Bi2CuIrO8 (Cmmm) by r2SCAN+U => site moments (Cu) 0.65 μB, site moments (Ir) 0.58 μB
Cl6 K1 Ru1 Zn1 (P312, trigonal) by r2SCAN+rVV10 => site moments (Ru) 0.72 μB